Calculated properties

Ba3Pt2Au3 in Cmcm by r2SCAN => formation energy -0.80 eV/atom
NaCdPS4 in I-4 by SevenNet-0 (machine-learned potential) => volume 27.4 Å³/atom
C22H26CdN4O6 in C2 by r2SCAN+rVV10 => hole mass (along b) 3.6 m_e, hole mass (along c) 10 m_e
BeAg2SnTe2Se2 in C2 by SOGGA => energy of mixing from BeAg2SnSe4 and BeAg2SnTe4 in the I-4 structure 12.55 meV/atom
CsAg2ReBr8 in P-1 by r2SCAN+rVV10 => mean Bader charge (Cs) 0.86 e, mean Bader charge (Ag) 0.57 e, mean Bader charge (Re) 1.49 e, mean Bader charge (Br) -0.44 e
NaTl3(SeO4)2 in P-3m1 by r2SCAN => energy above hull 4 meV/atom, cohesive energy 3.56 eV/atom, density 6.42 g/cm³, formation energy with spin-orbit coupling -1.009 eV/atom
V5Co in Cmmm by r2SCAN => mean Bader basin volume (V) 12.2 Å³, mean Bader basin volume (Co) 15.3 Å³
Zn2SiTe4 in I-42m by r2SCAN+rVV10 => density 5.33 g/cm³, energy above competing phases 13 meV/atom, cohesive energy 2.93 eV/atom